We ran r2SCAN+rVV10 on the (011) surface of S3Sb4Se3 in Pmc21 (top layer S, then S, from the bulk band edges) and found that its surface ionization energy is 6.0 eV.

We ran r²SCAN on MnFeCo14 in Cmmm and found that its mean Bader charge (Mn) is 0.47 e, its mean Bader charge (Fe) is 0.25 e and its mean Bader charge (Co) is -0.05 e.

When O3PRb in Cmcm is calculated with r²SCAN, the density is 2.91 g/cm³, the energy above competing phases is 67 meV/atom and the cohesive energy is 4.91 eV/atom.

We ran r2SCAN+rVV10 on GeHfIn2Te6 in P3 and found that its magnetic moment is 0.0 μB per atom.

We ran r²SCAN on the (110) surface of trirutile-type F6Li2Ti (top layer F, then 2 F) and found that its outer atoms move out from slab middle (F) is 0.00 Å.

We ran r2SCAN+rVV10 with HSE06 band edges on zinc-blende zinc telluride (110) covered by orthorhombic calcium metaborate (001) and found that its valence offset (film less substrate) is -2.91 eV and its conduction offset (film less substrate) is 2.27 eV.

We ran r²SCAN on CaGe3Se4 in Pm and found that its elastic constant (C11) is 53.5 GPa, its elastic constant (C12) is 36.9 GPa, its elastic constant (C13) is 6.3 GPa, its elastic constant (C22) is 93.1 GPa, its elastic constant (C23) is 10.2 GPa and its elastic constant (C33) is 93.0 GPa.

When O12YZr5 in P1 is calculated with r²SCAN, the elastic constant (C45) is -11.0 GPa, the elastic constant (C46) is 2.3 GPa and the elastic constant (C56) is -3.7 GPa.

When Ca2MoO6Ti in P-1 is calculated with r2SCAN+U, the bulk modulus is 185 GPa.

When A-site-ordered perovskite Cr4Cu3O12Y is calculated with r2SCAN+U, the volume is 10 Å³ per atom.

We ran r2SCAN+rVV10 on Tl3Y2ScS6 in C2/m and found that its nearest neighbours (Sc–S) is 2.62 Å, its nearest neighbours (Y–S) is 2.73 Å and its nearest neighbours (Tl–S) is 3.17 Å.

We ran r2SCAN+U on 9R-BaMnO3 and found that its hole mass (in the ab plane) is 3.1 m_e and its hole mass (along c) is 3.4 m_e.

We ran r²SCAN on CuGe4Ir3Sr2 in P-4m2 and found that its electrons per atom (filled shells, Ge 4p) is 3.0 and its band centre from the Fermi level (filled shells, Ge 4p) is -3.66 eV.

When the (001) surface of TiV3 in Cmcm (8.4 Å slab) is calculated with GGA-PBEsol, the calculated band gap is 0.0 eV.

When BrIn4S5Tl in P21/m is calculated with r²SCAN, the electrons per atom (filled shells, S 3p) is 4.6, the band centre from the valence band top (filled shells, S 3p) is -2.40 eV, the electrons per atom (filled shells, Br 4p) is 5.3 and the band centre from the valence band top (filled shells, Br 4p) is -2.53 eV.

When the (001) surface of GeLi in I41/amd is calculated with r²SCAN, the work function is 3.2 eV.

We ran GGA-PBEsol on CsF3K2 in P-3m1 and found that its formation energy is -2.7 eV per atom.

When O vacancy in Mg3Al14O24 in Cm (site 2a at 0.27 0 0.63, in the growth that favours it most) is calculated with r2SCAN with HSE06 band edges (remark: further charges may be stable), the formation energy with Fermi level in mid gap is 0.80 eV.

When MnNi5 in Cmmm is calculated with HISS (remark: doubtful), the volume is 13 Å³ per atom.

When C15H15Cl5Cu5N3S3 in Cm is calculated with r2SCAN+rVV10 shifted to the HSE06 gap, the calculated onset above band gap is 0.12 eV, the onset of direct absorption at 10 per μm is 2.85 eV, the direct absorption at 589 nm is 0.00 per μm and the efficiency of an ideal solar cell 0.5 μm thick by direct absorption is 8.3 %.

When AsGa3La2Pt4 in P-4m2 is calculated with r²SCAN, the density is 11.4 g/cm³.

We ran r²SCAN on B12Y in Fm-3m and found that its states at the Fermi level per eV per atom of its element (Y 4d) is 0.22 and its states at the Fermi level per eV per atom of its element (B 2p) is 0.059.

We ran HSE on the (01-1) surface of BiO4Ta in P-1 (top layer O, then O and TaO, from the bulk band edges) and found that its surface electron affinity is 3.3 eV.

We ran r2SCAN+rVV10 on C20H12Cl2N2Pd in P-1 and found that its nearest neighbours (H–C) is 1.08 Å, its nearest neighbours (C–C) is 1.21 Å, its nearest neighbours (N–C) is 1.34 Å, its nearest neighbours (N–Pd) is 2.00 Å and its nearest neighbours (Pd–Cl) is 2.33 Å.